First-principles data

At the DFT-PBE level, Fe3NiB4 in Pm shows a unit cell volume (Z = 1) of 63.92 Å³.
According to DFT-PBEsol, RhTi2 in I4/mmm has a cell volume of 89.39 Å³ and a number of formula units Z of 2.
At the DFT-r2SCAN level, Pb3Zn5S6Te2 in P3m1 shows a cell volume (16 atoms) of 429.5 Å³.
At the GAM level, Al3Ge2RhY3 in P-62m shows a unit cell volume of 174.7 Å³ and a number of atoms in the cell of 9.
According to optB88-vdW, Ca2MgS2Te in Immm has a volume of the unit cell of 287.4 Å³ and a number of formula units Z of 2.
According to DFT (LDA), SiY2 in R-3m has a unit cell volume (hexagonal axes, 9 atoms) of 247.7 Å³ and a volume per atom of 27.52 Å³.
At the optB88-vdW level, GeLa3Si2Zn3 in R32 shows a unit cell volume (hexagonal axes) of 627.9 Å³, a number of formula units Z of 3 and a volume per atom of 23.26 Å³.
According to r2SCAN+rVV10, ScSe4SnY in R3m has a cell volume V (hexagonal axes) of 559.2 Å³ and a number of formula units Z of 3.
According to DFT-HSE06, In3Al2Sb3As2 in R3m has a volume of the conventional unit cell (hexagonal axes, 30 atoms) of 901.1 Å³.
According to DFT-HSE06, Al3GaInN7Y2 in Cm has a unit cell volume (28 atoms) of 366.9 Å³.
At the DFT-r2SCAN level, F4Gd3Se2 in I4/mmm shows a cell volume V of 315.7 Å³, a number of atoms in the cell of 18 and a volume per atom of 17.54 Å³.
At the DFT-r2SCAN level, Fe3MnZr2 in P63/mmc shows a cell volume (Z = 2) of 183.1 Å³ and a volume per atom of 15.26 Å³.
At the BEEF-vdW level, BaIn2Te2Se2 in C2 shows a unit-cell volume (14 atoms) of 513.5 Å³.
According to DFT-PBEsol, cubic potassium hexafluorochromate(IV) has a unit cell volume of 542.7 Å³, a number of atoms in the cell of 36 and a volume per atom of 15.07 Å³.
At the DFT (LDA) level, Ga4GeTe7 in P-3m1 shows a cell volume V of 306.0 Å³, a number of formula units Z of 1 and a volume per atom of 25.50 Å³.
At the DFT-r2SCAN level, BaGeO9Si2Ti in Ama2 shows a cell volume V (56 atoms) of 775.0 Å³.